Formula & Space group & Theory & Remark & Result \\
\hline
GeTeSe & P1, no. 1 & r2SCAN+rVV10 and r2SCAN & signs depend on the cell's orientation & d31 -1.0 pC/N; d32 -1.0 pC/N; d33 22.9 pC/N; d34 19.2 pC/N; d35 -5.6 pC/N; d36 -8.3 pC/N \\
CrVAsO6 & P42nm, no. 102 & r2SCAN+U and HSE06 & signs depend on the cell's orientation & d15 -3.3 pC/N; d31 -0.8 pC/N; d33 1.4 pC/N \\
NaH2PO4·H2O & Pna21 & r²SCAN & signs depend on the cell's orientation & d15 -0.5 pC/N; d24 -3.7 pC/N; d31 1.3 pC/N; d32 -0.7 pC/N; d33 -3.9 pC/N \\
CsMnP4O12 & P21, no. 4 & r2SCAN+U and HSE06 & signs depend on the cell's orientation & d34 -7.2 pC/N; d36 -7.2 pC/N \\
MgPdO3 (magnesium palladium oxide) & R3c, no. 161 & r²SCAN & signs depend on the cell's orientation & d15 -1.2 pC/N; d22 -1.4 pC/N; d31 -1.8 pC/N; d33 3.4 pC/N \\
Ca2AsPO7 & Cm, no. 8 & r²SCAN & signs depend on the cell's orientation & d31 -0.8 pC/N; d32 0.7 pC/N; d33 -1.6 pC/N; d35 0.1 pC/N \\
stannite-type Cu2FeGeSe4 & - & r2SCAN and PBEsol+U & signs depend on the cell's orientation & d14 -3.5 pC/N; d36 -0.2 pC/N \\
BaTmFe4O7 & P21 & r2SCAN+U and HSE06 & signs depend on the cell's orientation & d14 -4.8 pC/N; d16 12.6 pC/N; d21 5.2 pC/N; d22 -0.2 pC/N; d23 -4.9 pC/N; d25 -12.3 pC/N \\
BiScSe3 (bismuth scandium selenide) & R3m, no. 160 & r2SCAN+rVV10 and r2SCAN & signs depend on the cell's orientation & d15 13.2 pC/N; d22 9.9 pC/N; d31 2.2 pC/N; d33 12.9 pC/N \\
zinc-blende CdSe & F-43m & r2SCAN+rVV10 and r2SCAN & signs depend on the cell's orientation & d14 9.9 pC/N \\
AgMg2GaTe4 & I-42m & r2SCAN+rVV10 and r2SCAN & signs depend on the cell's orientation & d14 -5.4 pC/N; d36 -2.7 pC/N \\
Sm3AgSiS7 & P63, no. 173 & r²SCAN & signs depend on the cell's orientation & d14 4.5 pC/N; d15 7.6 pC/N; d31 5.8 pC/N; d33 -11.1 pC/N \\